Simulation summary

formula; symmetry; method; remark; result
CeRu2Si2 (cerium ruthenium silicide); I4/mmm, No. 139; r2SCAN; -; "cell volume V 171.5 Å³; number of atoms in the cell 10"
W3Mn; R-3m; r2SCAN; doubtful; volume of the unit cell (hexagonal axes, Z = 3) 179.0 Å³
Zn2TeS; P4/mmm, No. 123; LDA; -; "unit cell volume 76.39 Å³; number of formula units Z 1"
GdPd2Au2; Cmmm; r2SCAN; -; volume of the conventional unit cell (20 atoms) 360.6 Å³
intermetallic SrTiPd2Al; I-4m2, No. 119; MS1; -; "volume of the conventional unit cell (10 atoms) 206.2 Å³; volume per atom 20.62 Å³"
intermetallic AgInSn3; C2/m, No. 12; r2SCAN; -; "unit cell volume 525.7 Å³; number of atoms in the cell 20"
In5AlAsSb5; P1, No. 1; PBE; -; "conventional cell volume 413.2 Å³; number of atoms in the cell 12; volume per atom 34.44 Å³"
niobium subcarbide; P-3m1, No. 164; rev-vdW-DF2; -; "unit cell volume 42.06 Å³; number of formula units Z 1"
NiBe2B2 (nickel beryllium boride); P4/mbm, No. 127; PBE; -; conventional cell volume (10 atoms) 77.20 Å³
hcp ruthenium metal; -; SCAN+rVV10; -; "conventional cell volume 26.61 Å³; number of atoms in the cell 2; volume per atom 13.31 Å³"
WVMo2O8 (tungsten vanadium molybdenum oxide); Pmmm, No. 47; PBE; -; "unit cell volume 131.2 Å³; number of atoms in the cell 12"
intermetallic SrPd2Sn2; C2/m, No. 12; HSE06; -; "volume of the unit cell 239.6 Å³; number of formula units Z 2"
SnZn4S3Se2; Imm2; r2SCAN+SOC; -; "unit cell volume (Z = 2) 462.0 Å³; volume per atom 23.10 Å³"
ordered Y2PSe0.5S0.5; P2/m, No. 10; r2SCAN; -; "cell volume V 182.1 Å³; number of atoms in the cell 8"
intermetallic FeCo3PdNi3; P-4m2, No. 115; PET-OMat-S (machine-learned potential); -; "volume of the conventional unit cell 92.18 Å³; number of atoms in the cell 8"
CuBi; Pmma; rVV10; -; "volume of the unit cell 182.1 Å³; number of formula units Z 4"
intermetallic Ti2Ru; I4/mmm, No. 139; SCAN; -; "conventional cell volume (Z = 2) 89.93 Å³; volume per atom 14.99 Å³"
ordered ScGa0.5Al0.5; Pmma, No. 51; SevenNet-0 (machine-learned potential); doubtful: it relaxed to a cell whose proportions differ from the given one's by over 8%; "unit cell volume (8 atoms) 153.9 Å³; volume per atom 19.24 Å³"
Ca3HgTl; I4mm; r2SCAN; -; unit cell volume (10 atoms) 305.7 Å³
Ba7MgSn12O32; Cm; r2SCANh; -; "unit cell volume 1669 Å³; number of formula units Z 2; volume per atom 16.05 Å³"
FeOCl-type titanium nitride iodide; -; r2SCAN+D4; -; "conventional cell volume (6 atoms) 126.4 Å³; volume per atom 21.06 Å³"
intermetallic NbRu2Al; P4/mmm, No. 123; r2SCAN; -; "unit cell volume 58.36 Å³; number of atoms in the cell 4; volume per atom 14.59 Å³"
In2Ga2PSb3; P3m1, No. 156; LDA; -; "unit-cell volume 231.4 Å³; number of formula units Z 1; volume per atom 28.92 Å³"
B3 aluminum arsenide; -; PBE; -; "unit-cell volume (Z = 4) 188.4 Å³; volume per atom 23.55 Å³"
intermetallic TiRuIrSn; I-4m2, No. 119; LAK; -; "conventional cell volume 128.5 Å³; number of formula units Z 2; volume per atom 16.07 Å³"
SrBiAsO6; P312; r2SCAN; -; "conventional cell volume 128.1 Å³; number of formula units Z 1; volume per atom 14.23 Å³"
AlV(P2O7)2; P21, No. 4; PBE0; -; "cell volume (40 atoms) 490.0 Å³; volume per atom 12.25 Å³"
BaSrZr2O6; Imm2; r2SCAN; -; "unit cell volume 288.0 Å³; number of formula units Z 2"
intermetallic PdAl2; Fm-3m, No. 225; HISS+SOC; -; "cell volume (12 atoms) 204.8 Å³; volume per atom 17.06 Å³"
CrSeBr; Pmmn; r2SCAN+rVV10; -; unit cell volume (6 atoms) 141.7 Å³
KLiZnTe2 (potassium lithium zinc telluride); P3m1, No. 156; r2SCAN; -; "unit cell volume 147.2 Å³; number of formula units Z 1; volume per atom 29.45 Å³"
SrLi2O2 (strontium lithium oxide); I41/amd, No. 141; PBEsol; -; unit cell volume (Z = 4) 267.4 Å³